DFT-r2SCAN gives Pb₇S₅Se₂ (R3̄m, no. 166) a conventional cell volume (hexagonal axes, 42 atoms) of 1152 Å³ and a volume per atom of 27.43 Å³.

DFT-r2SCAN predicts that HgMgP₄PbSn (I4̄, no. 82) has a unit cell volume of 415.2 Å³, a number of formula units Z of 2 and a volume per atom of 25.95 Å³.

r2SCAN+rVV10 gives the platinum indium telluride Pt₂InTe₃ (P3̄m1, no. 164) a unit cell volume of 298.6 Å³ and a number of atoms in the cell of 12.

DFT-r2SCAN predicts that the Sc-Mg-Cd compound ScMg₁₁Cd (C2/m, no. 12) has a cell volume of 591.2 Å³, a number of formula units Z of 2 and a volume per atom of 22.74 Å³.

DFT-r2SCAN gives the magnesium tungsten boride MgWB₄ (P6/mmm, no. 191) a volume of the unit cell of 54.24 Å³, a number of formula units Z of 1 and a volume per atom of 9.040 Å³.

r2SCAN+D3(BJ) gives H₃LiS₂ (C2/m, no. 12) a volume of the conventional unit cell (24 atoms) of 380.9 Å³.

HSEsol predicts that CdP2 (C2221) has a cell volume (Z = 4) of 277.8 Å³.

DFT-r2SCAN predicts that CdCu₂SeSiTe₃ (Cm, no. 8) has a unit cell volume of 424.5 Å³, a number of atoms in the cell of 16 and a volume per atom of 26.53 Å³.

DFT-PBEsol predicts that the magnesium phosphide MgP₂ (Pna2₁, no. 33) (remark: doubtful: two programs disagree under PBEsol) has a volume of the conventional unit cell (12 atoms) of 274.8 Å³.

r2SCAN+U predicts that the nickel oxide NiO₂ (I4₁/amd, no. 141) has a volume of the conventional unit cell of 120.8 Å³ and a number of atoms in the cell of 12.

PET-OMat-S (machine-learned potential) gives the W-Ni compound W₆Ni₇ (R3̄m, no. 166) a unit cell volume (hexagonal axes) of 505.9 Å³ and a number of atoms in the cell of 39.

DFT-r2SCAN predicts that Ba2LuTaO6 (Fm-3m) has a volume of the conventional unit cell of 589.6 Å³ and a number of atoms in the cell of 40.

DFT-r2SCAN predicts that the cobalt zinc boride CoZnB (P6/mmm, no. 191) has a unit-cell volume (6 atoms) of 70.56 Å³ and a volume per atom of 11.76 Å³.

DFT-r2SCAN gives the barium manganese sulfide Ba₂MnS₃ (C222₁, no. 20) a unit cell volume of 1339 Å³ and a number of atoms in the cell of 48.

DFT-r2SCAN predicts that Cd₆O₁₀Pr₂ (Cmc2₁, no. 36) has a volume of the unit cell (Z = 4) of 1001 Å³.

DFT-r2SCAN gives Al₃MoNbSi₃Ti (Fdd2, no. 43) a unit cell volume of 1074 Å³ and a number of formula units Z of 8.

DFT-PBEsol gives LaLuAl2O6 (P4/mmm) a unit cell volume (10 atoms) of 102.5 Å³.

DFT-PBEsol predicts that Pb5ZnS6 (P-3m1) has a cell volume of 286.3 Å³ and a number of formula units Z of 1.

PET-OMAD-S (machine-learned potential) predicts that In6NP4As (R3) has a cell volume (hexagonal axes, Z = 3) of 857.5 Å³.

DFT (LDA) gives GeTe₂ (P3̄m1, no. 164) a unit cell volume of 79.81 Å³, a number of atoms in the cell of 3 and a volume per atom of 26.60 Å³.

DFT-r2SCAN predicts that the Mg-Pd-Bi compound Mg₃Pd₄Bi (R3̄m, no. 166) has a unit cell volume (hexagonal axes) of 409.0 Å³, a number of atoms in the cell of 24 and a volume per atom of 17.04 Å³.

DFT-PBEsol predicts that A15 Mo3Os (Pm-3n) has a volume of the conventional unit cell of 120.7 Å³ and a number of atoms in the cell of 8.

DFT-r2SCAN predicts that the Mg-Zn-Ga compound MgZn₂Ga₃ (R3̄m, no. 166) has a unit cell volume (hexagonal axes, Z = 6) of 626.0 Å³.

r2SCAN+rVV10 predicts that In2GePo (I-42d) has a unit cell volume (Z = 4) of 537.4 Å³ and a volume per atom of 33.59 Å³.

DFT-HSE06 gives FFeO (P31m, no. 157) a cell volume of 97.83 Å³, a number of formula units Z of 3 and a volume per atom of 10.87 Å³.

DFT-r2SCAN gives the Zr-Pd-Zn compound ZrPdZn (P6₃/mmc, no. 194) a cell volume (6 atoms) of 99.72 Å³ and a volume per atom of 16.62 Å³.

r2SCAN+rVV10 predicts that SiTe₂Y₃ (Immm, no. 71) has a cell volume of 333.2 Å³ and a number of atoms in the cell of 12.

r2SCAN+rVV10 gives AuCuO₄Se (P1, no. 1) a unit cell volume (77 atoms) of 1009 Å³.

MACE-MPA-0 (machine-learned potential) predicts that Be₄CdS₂Te₆Zn₃ (Fmm2, no. 42) has a cell volume of 1573 Å³, a number of atoms in the cell of 64 and a volume per atom of 24.57 Å³.

DFT-PBEsol gives the gold rhodium sulfide AuRhS₂ (R3̄m, no. 166) a cell volume (hexagonal axes) of 221.9 Å³ and a number of formula units Z of 3.

DFT-PBEsol predicts that the Ru-Pd-Zn-Ga compound RuPdZnGa (Pmmm, no. 47) has a cell volume of 54.07 Å³, a number of formula units Z of 1 and a volume per atom of 13.52 Å³.

DFT-PBE predicts that BrNi₂P (R3m, no. 160) has a volume of the unit cell (hexagonal axes, 12 atoms) of 221.2 Å³.